First-principles data

According to r2SCAN, ordered Mg0.2Hg0.8Te (space group R3m) has a lattice constant a of 4.640 Å, a lattice constant c of 56.58 Å, a density of 6.917 g/cm³, a mean distance to the nearest neighbour of 2.832 Å and a shortest distance between two atoms of 2.807 Å.